DFT results

PtSn$_{2}$ in which Fe and In respectively replace 1 of 7 Pt and 3 of 14 Sn atoms | r2SCAN | volume change relative to the constituent elements -3.94 % | formation energy (E$_{form}$) -0.468 eV/atom | energy relative to the lowest-energy decomposition products -0.00073 eV/atom
Cu$_{11}$Sb$_{3}$ in which Au and Zn respectively replace 11 of 22 Cu and 2 of 6 Sb atoms | r2SCAN (remark: it fails the test of stability) | volume change relative to the constituent elements -4.25 % | formation energy (E$_{form}$) 0.00962 eV/atom | energy relative to the lowest-energy decomposition products 0.086 eV/atom
Ni-doped Au$_{3}$In (Ni on 7/18 Au sites) | r2SCAN (remark: it fails the test of stability) | volume change relative to the constituent elements -8.65 % | formation energy (E$_{form}$) -0.0829 eV/atom | energy relative to the lowest-energy decomposition products 0.055 eV/atom
Cu10Sn3 with Au on 2 of 20 Cu sites and Sb on 1 of 6 Sn sites | r2SCAN | volume change relative to the constituent elements -8.51 % | formation energy (E$_{form}$) 0.0108 eV/atom | energy relative to the lowest-energy decomposition products 0.0543 eV/atom
AgIn$_{2}$ in which Cu and Sn respectively replace 2 of 8 Ag and 2 of 16 In atoms | r2SCAN | volume change relative to the constituent elements -4.83 % | formation energy (E$_{form}$) -0.0312 eV/atom | energy relative to the lowest-energy decomposition products 0.0102 eV/atom
solid PdSn$_{2}$ | r2SCAN | volume change relative to the constituent elements -6.52 % | formation energy (E$_{form}$) -121.5 kJ/mol | energy relative to the lowest-energy decomposition products -7.2 kJ/mol | Young's modulus 89.1 GPa | bulk modulus 93 GPa | shear modulus 33 GPa
Ag3Sn with Ni on 4 of 18 Ag sites and Pb on 1 of 6 Sn sites | r2SCAN (remark: it fails the test of stability) | volume change relative to the constituent elements -7.07 % | formation energy (E$_{form}$) 0.0243 eV/atom | energy relative to the lowest-energy decomposition products 0.11 eV/atom
Pt-doped Ni$_{13}$In$_{9}$ (Pt on 4/13 Ni sites) | r2SCAN | volume change relative to the constituent elements -13.2 % | formation energy (E$_{form}$) -0.287 eV/atom | energy relative to the lowest-energy decomposition products 0.064 eV/atom
Co3Sn2 | r2SCAN | volume change relative to the constituent elements -12.1 % | formation energy (E$_{form}$) 13.95 kJ/mol | energy relative to the lowest-energy decomposition products 18.5 kJ/mol | Young's modulus 132 GPa | bulk modulus 124 GPa | shear modulus 50 GPa
Cu9Ga4 with Pt on 4 of 36 Cu sites | r2SCAN | volume change relative to the constituent elements -9.40 % | formation energy (E$_{form}$) -0.197 eV/atom | energy relative to the lowest-energy decomposition products 0.0076 eV/atom
NiIn in which Zn and Bi respectively replace 6 of 12 Ni and 1 of 12 In atoms | r2SCAN (remark: it fails the test of stability) | volume change relative to the constituent elements -3.78 % | formation energy (E$_{form}$) -0.0923 eV/atom | energy relative to the lowest-energy decomposition products 0.080 eV/atom
Cu$_{3}$Sn in which Au and Sb respectively replace 3 of 30 Cu and 5 of 10 Sn atoms | r2SCAN (remark: it fails the test of stability) | volume change relative to the constituent elements -9.87 % | formation energy (E$_{form}$) 0.0466 eV/atom | energy relative to the lowest-energy decomposition products 0.0820 eV/atom
Sn-doped Ag$_{9}$In$_{4}$ (Sn on 6/16 In sites) | r2SCAN | volume change relative to the constituent elements -5.19 % | formation energy (E$_{form}$) -0.0183 eV/atom | energy relative to the lowest-energy decomposition products 0.022 eV/atom
Pd$_{3}$Pb in which Pt and Bi respectively replace 2 of 15 Pd and 1 of 5 Pb atoms | r2SCAN | volume change relative to the constituent elements -12.1 % | formation energy (E$_{form}$) -0.292 eV/atom | energy relative to the lowest-energy decomposition products 0.0045 eV/atom
solid Au$_{5}$Zn$_{8}$ | r2SCAN | volume change relative to the constituent elements -0.955 % | formation energy (E$_{form}$) -230 kJ/mol | energy relative to the lowest-energy decomposition products 22 kJ/mol
PtIn2 with Sn on 4 of 14 In sites | r2SCAN | volume change relative to the constituent elements -4.00 % | formation energy (E$_{form}$) -0.6059 eV/atom | energy relative to the lowest-energy decomposition products -0.0224 eV/atom
Co-doped Pt$_{2}$Al$_{3}$ (Co on 1/8 Pt sites) | r2SCAN | volume change relative to the constituent elements 1.21 % | formation energy (E$_{form}$) -0.991 eV/atom | energy relative to the lowest-energy decomposition products 0.020 eV/atom
solid CuZn | r2SCAN | volume change relative to the constituent elements -3.83 % | formation energy (E$_{form}$) -20.8 kJ/mol | energy relative to the lowest-energy decomposition products -1.36 kJ/mol | Young's modulus 101 GPa | bulk modulus 134 GPa | shear modulus 37 GPa
solid Ag$_{9}$In$_{4}$ | r2SCAN | volume change relative to the constituent elements -6.21 % | formation energy (E$_{form}$) -70.3 kJ/mol | energy relative to the lowest-energy decomposition products -18 kJ/mol | Young's modulus 99.8 GPa | bulk modulus 88 GPa | shear modulus 38 GPa
Au-doped Cu$_{6}$Sn$_{5}$ (Au on 2/12 Cu sites) | r2SCAN | volume change relative to the constituent elements -4.53 % | formation energy (E$_{form}$) -0.0603 eV/atom | energy relative to the lowest-energy decomposition products 0.015 eV/atom
Ni13In9 with Sb on 2 of 9 In sites | r2SCAN | volume change relative to the constituent elements -16.99 % | formation energy (E$_{form}$) -0.1544 eV/atom | energy relative to the lowest-energy decomposition products 0.0335 eV/atom
CuSn in which Au and Zn respectively replace 5 of 10 Cu and 3 of 10 Sn atoms | r2SCAN | volume change relative to the constituent elements 1.27 % | formation energy (E$_{form}$) -0.0996 eV/atom | energy relative to the lowest-energy decomposition products 0.042 eV/atom
CuBi in which Ag and Pb respectively replace 2 of 12 Cu and 5 of 12 Bi atoms | r2SCAN | volume change relative to the constituent elements -3.70 % | formation energy (E$_{form}$) 0.0894 eV/atom | energy relative to the lowest-energy decomposition products 0.089 eV/atom
In-doped AgZn (In on 5/10 Zn sites) | r2SCAN (remark: it fails the test of stability) | volume change relative to the constituent elements -3.74 % | formation energy (E$_{form}$) -0.0107 eV/atom | energy relative to the lowest-energy decomposition products 0.034 eV/atom
solid CuSn | r2SCAN | volume change relative to the constituent elements -4.72 % | formation energy (E$_{form}$) -10.00 kJ/mol | energy relative to the lowest-energy decomposition products -3.2 kJ/mol | Young's modulus 108 GPa | bulk modulus 89 GPa | shear modulus 42 GPa
Sn-doped NiZn (Sn on 3/10 Zn sites) | r2SCAN (remark: it fails the test of stability) | volume change relative to the constituent elements -12.06 % | formation energy (E$_{form}$) -0.2015 eV/atom | energy relative to the lowest-energy decomposition products 0.0579 eV/atom
Ni3Sn4 with Cu on 1 of 9 Ni sites and Zn on 6 of 12 Sn sites | r2SCAN (remark: it fails the test of stability) | volume change relative to the constituent elements -2.07 % | formation energy (E$_{form}$) -0.118 eV/atom | energy relative to the lowest-energy decomposition products 0.11 eV/atom
Cu3Sn with Au on 6 of 30 Cu sites and Bi on 2 of 10 Sn sites | r2SCAN (remark: it fails the test of stability) | volume change relative to the constituent elements -7.83 % | formation energy (E$_{form}$) 0.0168 eV/atom | energy relative to the lowest-energy decomposition products 0.081 eV/atom
solid NiBi$_{3}$ | r2SCAN | volume change relative to the constituent elements -8.64 % | formation energy (E$_{form}$) 10.00 kJ/mol | energy relative to the lowest-energy decomposition products 10.00 kJ/mol | Young's modulus 25.300 GPa | bulk modulus 22.2 GPa | shear modulus 9.700 GPa
Ni-doped AuSn (Ni on 1/10 Au sites) | r2SCAN | volume change relative to the constituent elements 0.495 % | formation energy (E$_{form}$) -0.195 eV/atom | energy relative to the lowest-energy decomposition products 0.0062 eV/atom
CuAl$_{2}$ in which Zn and Sb respectively replace 3 of 8 Cu and 3 of 16 Al atoms | r2SCAN (remark: it fails the test of stability) | volume change relative to the constituent elements -1.54 % | formation energy (E$_{form}$) 0.0253 eV/atom | energy relative to the lowest-energy decomposition products 0.20 eV/atom
AgIn2 with Cu on 1 of 8 Ag sites | r2SCAN | volume change relative to the constituent elements -4.37 % | formation energy (E$_{form}$) -0.0383 eV/atom | energy relative to the lowest-energy decomposition products 0.0021 eV/atom